Hg4TeSe3 in Pmn21 / r2SCAN+rVV10 / Fermi-level density of states 0.005 per eV per atom
monoclinic Mn2HfSe6 in C2/m / r2SCAN+rVV10 / root-mean-square displacement of manganese atoms along a at 298 K 0.106 angstrom / root-mean-square displacement of manganese atoms along b at 298 K 0.085 angstrom / Mn c-axis RMS displacement at 298 K 0.099 angstrom / root-mean-square displacement of hafnium atoms along a at 298 K 0.115 angstrom / root-mean-square displacement of hafnium atoms along b at 298 K 0.083 angstrom / Hf c-axis RMS displacement at 298 K 0.111 angstrom